[PET-MAD-S 1.6 (machine-learned potential)] CsAgH2I4 (No. 97): softest optical mode frequency at q = 0 (negative if unstable) = -72.97 cm^-1
[LDA] W2NbS2Se2Te2 (No. 156): electronic density of states near the Fermi level (within about 0.2 eV) = 0.506 states/eV per atom
[r²SCAN+rVV10] RbTl2SF (No. 11): ΔH_f = -1.33 eV per atom
[r2SCAN] Cr3SnS8 (R-3m): calculated density = 3.69 g/cm3, energy above the lowest-energy combination of other phases = 138 meV per atom, cohesion energy = 3.73 eV per atom, D(E_F) = 0.56 per eV per atom
[r2SCAN] Y6In2CO (Fm-3m): real part ε_1 of the complex permittivity for 633 nm light = 6.8, Im(ε) at 633 nm = 25
[r2SCAN] La2Zn2In3 (Cmcm): C11 = 113 GPa, C12 = 31.3 GPa, C13 = 45.6 GPa, C22 = 126 GPa, C23 = 27.7 GPa, C33 = 105 GPa
[r²SCAN+rVV10] Ca2GeSe4 (No. 40): m_h* along a = 0.70 m_0, hole effective mass along b = 1.0 m_0, effective hole mass along the crystallographic c axis = 4.3 m_0
[HSE06] orthorhombic BeSiN2 (Pna21), at 2.5 GPa: calculated minimum direct band gap = 6.675 eV
[r2SCAN] Na2Mn(NH2)4 (No. 14): splitting between the top valence band and the next same-spin band = 0.00 eV
[PBEsol] NiTe2V2O10 (No. 2), neutral missing oxygen atom (Va_O) (next to 1 Ni and 2 Te), 30-atom cell, from the pure elements: formation energy = 2.76 eV
[r²SCAN shifted to the HSE06 gap] FrHg3F7 (No. 12): E_onset (direct absorption, α = 1/μm) = 3.47 eV, calculated E_onset − E_g = 0.55 eV, E_onset (direct absorption, α = 10/μm) = 4.80 eV, optical absorption coefficient for vertical transitions at a wavelength of 589 nm = 0.00 per μm, ideal solar cell efficiency for a 0.5 μm thick absorber with direct absorption only = 1.8 %
[r2SCAN] Hf2V3Pt (No. 166), +1.5% uniaxial strain along [0001], other dimensions held: softest optical mode frequency at q = 0 (negative if unstable) = 107.2 cm^-1
[r²SCAN+rVV10 with HSE06 band edges] MgPSeS2 (No. 12), missing sulfur atom (VS): zero-phonon transition energy for hole capture by the q = -1 defect = 3.03 eV, reorganization energy for hole capture by the q = -1 defect = 0.93 eV, mean energy of the phonons coupled to hole capture by a centre of charge -1 = 29 meV, lower bound on the electron–phonon coupling strength (Huang–Rhys S) for hole capture at defect charge -1 = 32.5, crossing-point barrier for nonradiative multiphonon hole capture by the center in charge state -1 = 1.18 eV, emission maximum assuming radiative hole capture by a center of charge -1 = 2.09 eV
[r2SCAN] Ca5Mg3 (No. 65): real part ε_1 of the complex permittivity for 633 nm light = -8.7, Im(ε) at 633 nm = 3.7
[r2SCAN] orthorhombic bismuth metasilicate (No. 36), -1.5% biaxial strain in the (100) plane, other dimensions held: low-frequency dielectric constant = 34.7; vs measured: unstrained Bi2SiO5 (orthorhombic, Cmc21): static permittivity 30
[r²SCAN+rVV10] C5H11Cl2N3 (No. 4): C44 = 9.8 GPa, C55 = 9.6 GPa, C66 = 7.9 GPa, C15 = -4.2 GPa, C25 = -1.7 GPa, C35 = -6.5 GPa
[r²SCAN+rVV10] Cu3VS4(110) (P-43m)/zirconia(001) (P42/nmc) stack, coincidence cell 3: interface separation energy = 0.734 J/m^2, shortest interfacial contact distance = 1.89 Å, interface dipole = -0.210 eV
[rSCAN] YScPt (No. 129): ΔH_f = -0.99 eV per atom
[r²SCAN+rVV10] La2BiTe (I41/amd): reflectance difference between polarizations at 1064 nm = 3 points
[r2SCAN] Mg2Ir3Si (No. 166): occupation n_5d per Ir atom = 8.3, occupied Ir 5d band center relative to the Fermi level = -2.86 eV, occupation n_3p per Si atom = 2.9, occupied Si 3p band center relative to the Fermi level = -4.79 eV
[rev-vdW-DF2] Be2B3C2N7 (No. 1): cell volume per atom = 9.0 Å³ per atom
[r2SCAN] CaPdF6 (No. 166): DOS effective mass m_d* of the conduction band = 8.8 m_0, effective density of states in the conduction band at 300 K = 6.5e+20 cm^-3, energy distance from the lowest conduction band to the next = 0.00 eV, hole eff. mass = 5.0 m_0, m_dh* = 12 m_0, N_V (300 K) = 1.1e+21 cm^-3
[r2SCAN] GaAl4N5 (R3m), at 8 GPa (remark: doubtful: the differences between the cells may be largely numerical noise or rounding): softest optical mode frequency at q = 0 (negative if unstable) = 123.4 cm^-1
[r²SCAN+rVV10 with HSE06 band edges] Na2AuSb (No. 63), chromium-for-sodium substitution (CrNa): ZPL position for electron capture by a center of charge +1 = 0.44 eV, d_FC (electron capture, initial charge state +1) = 0.14 eV, average phonon energy for electron capture in charge state +1 = 11 meV, lower bound on the electron–phonon coupling strength (Huang–Rhys S) for electron capture at defect charge +1 = 12.7, classical activation energy for non-radiative electron capture by a centre of charge +1 = 0.15 eV, luminescence peak if a centre of charge +1 captures an electron radiatively = 0.30 eV